Simulation summary

Q: What does PET-OMAD-S (machine-learned potential) give for NbMoCN [R3m]?
A: The V/N is 10.5 Å3/atom.

Q: What does DFT-r2SCAN give for GaAlPBi [P3m1] (at the lattice parameters of GaAlPSb) (remark: doubtful: the gap is so narrow that the bands may be crossed or inverted)?
A: The calculated energy gap is 0.07 eV.

Task: estimate the PET-OMat-S (machine-learned potential) result for MoIrCuAl5 [P3m1] (remark: without LO-TO splitting).
Answer: maximum zone-center phonon frequency (no LO-TO splitting) 375 cm-1

Task: estimate the r2SCAN+rVV10 result for Eu2Cd2As3 [C2/m].
Answer: shortest As–As distance 2.56 Å, Cd–As nearest-neighbor distance 2.67 Å and Eu–As nearest-neighbor distance 3.04 Å

Task: estimate the r2SCAN with HSE06 band edges result for Pm_Ta in anosovite-type tritantalum pentanitride (crystallographic site 4c, frac. coords. [0, 0.2, 0.25]) (remark: 4f levels left out).
Answer: (2+/1+) level relative to the valence band maximum 0.82 eV and (2+/1+) level's depth below the conduction band minimum 1.42 eV

Q: What does HSE06+SOC give for holes in anti-Ruddlesden-Popper Ca4Sb2O [I4/mmm]?
A: The Seebeck coefficient α for a doping density of 1e+18/cm³ at 900 K is 576 μV K⁻¹, the Seebeck coefficient α for a doping density of 1e+19/cm³ at 900 K is 380 μV K⁻¹, the Seebeck coefficient α for a doping density of 1e+20/cm³ at 900 K is 194 μV K⁻¹ and the Seebeck coefficient α for a doping density of 1e+21/cm³ at 900 K is 66 μV K⁻¹.

Task: estimate the r2SCAN+SOC result for conduction-band electrons in Sr3P4O13 (tristrontium tetraphosphate) [P-1].
Answer: Seebeck coefficient α for a doping density of 1e+18/cm³ at 600 K -492 μV K⁻¹, Seebeck coefficient α for a doping density of 1e+19/cm³ at 600 K -297 μV K⁻¹ and Seebeck coefficient α for a doping density of 1e+20/cm³ at 600 K -123 μV K⁻¹

Q: What does r2SCAN with HSE06 band edges give for Zn vacancy in BaZn2Si2O7 [Cmcm] (in the growth that favours it most) (remark: further charges may be stable)?
A: The defect formation energy ΔHD,q (q = +2, EF = EV) is 4.43 eV, the defect formation energy ΔHD,q (q = +1, EF = EV) is 5.09 eV, the defect formation energy ΔHD,q (q = 0, EF = EV) is 5.59 eV, the defect formation energy ΔHD,q (q = -1, EF = EV) is 5.73 eV and the defect formation energy ΔHD,q (q = -2, EF = EV) is 7.98 eV.

Task: estimate the DFT-r2SCAN result for Ni2MnSi [P4/mmm].
Answer: nickel 3d occupation number per atom 8.8, occupied Ni 3d band centre relative to EF -2.63 eV, manganese 3d occupation number per atom 5.7, occupied Mn 3d band centre relative to EF -3.18 eV, silicon 3p occupation number per atom 3.2 and occupied Si 3p band centre relative to EF -4.93 eV

Task: estimate the DFT-r2SCAN result for SrRh4Sn6 [I-42m].
Answer: C11 203 GPa, C12 52.6 GPa, C13 67.5 GPa, C33 220 GPa, C44 61.3 GPa and C66 33.2 GPa

Task: estimate the DFT-r2SCAN result for Mg3AgSn2 [P4/mmm].
Answer: density of states at the Fermi level 0.41 per eV per atom

Task: estimate the vdW-DF-cx result for CdSb2I2 [R-3m].
Answer: enthalpy of formation -0.28 eV/atom

Q: What does DFT-r2SCAN give for W4Mo3Cr [P4/mmm]?
A: The σ_abs/V for a small spherical nanoparticle in water at λ = 400–700 nm is 9.8 μm²/μm³ and the σ_abs/V for a small spherical nanoparticle in water at λ = 700–1350 nm is 4.2 μm²/μm³.

Task: estimate the r2SCAN+rVV10 result for GeNbTe6 [P-1].
Answer: enthalpy of formation -0.23 eV/atom

Task: estimate the DFT-r2SCAN result for anti-CdI2-type dititanium monoxide.
Answer: dω/dP of the highest-frequency phonon 4.6 cm-1/GPa, mode gamma of the highest-energy phonon 1.82, minimum mode Grüneisen parameter for frequencies at or above 50 cm-1 1.82 and bulk modulus (K) 198 GPa

Q: What does DFT-r2SCAN give for the (001) surface of Ti3Pt4Bi2Sb2 [I-42m] (ending in half a plane of Pt over Sb, from the bulk band edges)?
A: The surface ionization potential is 4.46 eV.

Task: estimate the DFT-r2SCAN result for Pd5Sn2 [Ibam].
Answer: imaginary dielectric function ε2 (interband only) at 3 eV 9.1 and imaginary dielectric function ε2 (interband only) at 5 eV 5.8

Task: estimate the DFT-r2SCAN result for Zr5VRu4 [P4/mmm].
Answer: plasma frequency ωp 3.05 eV, RMS Fermi velocity 4.64 ×10⁵ m/s, ρ0λ product 27.6 ×10⁻¹⁶ Ω m², lowest plasma frequency ωp 2.76 eV, highest plasma frequency ωp in any direction 3.19 eV and resistivity–mean free path product along the best axis 25.0 ×10⁻¹⁶ Ω m²

Task: estimate the DFT-r2SCAN result for NiAl2 [I4/mcm].
Answer: Al quadrupolar coupling constant CQ (absolute value) 9.14 MHz and highest nuclear quadrupole resonance frequency of aluminum 2.55 MHz

Task: estimate the DFT-r2SCAN result for Pd6CuBi [P4/mmm].
Answer: reflectivity for light of wavelength 450 nm 61 %, reflectivity for light of wavelength 550 nm 64 %, reflectivity for light of wavelength 633 nm 65 % and reflectivity for light of wavelength 650 nm 65 %

Q: What does DFT-r2SCAN give for a CuCr5S8(211) slab [I-4m2]?
A: The specific surface energy is 0.74 J/m^2.

Q: What does MS-PBEl give for CuGaSn2O6 [R3]?
A: The DOS within ~0.2 eV of EF is 0.776 states/eV per atom.

Task: estimate the r2SCAN+rVV10 result for BaFe2Se3 [Pm].
Answer: effective mass of electrons 6.10 mₑ

Q: What does DFT-r2SCAN give for La2RhPtZn4 [Amm2]?
A: The density of states at the Fermi energy including spin-orbit interaction is 0.45 per eV per atom and the E_coh with spin-orbit coupling is 3.67 eV/atom.

Q: What does r2SCAN+rVV10 give for Sr(OH)2·H2O [Pmc21]?
A: The E above hull is 0.0 meV/atom, the cohesive energy (E_coh) is 4.16 eV/atom and the mass density is 3.16 g/cm³.

Task: estimate the DFT-r2SCAN result for KB3H8 [P21/m].
Answer: energy separation ΔE to the next valence band 0.14 eV

Task: estimate the DFT-r2SCAN result for CaMgZn2Ga2 [P-3m1].
Answer: C11 152 GPa, C12 37.0 GPa, C13 23.5 GPa, C33 82.7 GPa, C44 26.1 GPa and C14 3.6 GPa

Task: estimate the r2SCAN+rVV10 result for Rb2SrNpTe4 [P2/m].
Answer: ⟨q_Bader⟩(Rb) 0.78 e, ⟨q_Bader⟩(Sr) 1.47 e, ⟨q_Bader⟩(Np) 1.76 e and ⟨q_Bader⟩(Te) -1.20 e

Q: What does DFT-r2SCAN give for B2 LaMg [Pm-3m]?
A: The mean atoms-in-molecules (AIM) basin volume for La is 32.9 Å³ and the mean atoms-in-molecules (AIM) basin volume for Mg is 30.1 Å³.

Q: What does DFT-r2SCAN give for BaLaIr [P3m1]?
A: The mass density is 6.639 g/cm³, the average nearest-neighbour interatomic distance is 2.920 Å, the lattice parameter a is 4.329 Å, the c-axis length is 7.220 Å and the ⟨d⟩ from the Ba site to its 3 NNs is 3.129 Å.

Q: What does DFT-HSE06 give for Sc_Al (site 2 of 2) in SrAl4O7 (strontium dialuminate) [C2/c] (1 out of 8)?
A: The substitutional energy is -0.41 eV.

Task: estimate the DFT-r2SCAN result for La2MgPt2 [P4/mbm].
Answer: bare Drude plasma energy 3.65 eV, lowest volume plasmon energy Ep 11.63 eV, localized surface plasmon resonance quality factor −ε1/ε2 at 633 nm 0.43, solar-weighted absorptance of an optically thick sample 44 %, visible light transmission (VLT) through a 10 nm film 38 % and hyperbolic spectral bandwidth Δ(ħω) 0.00 eV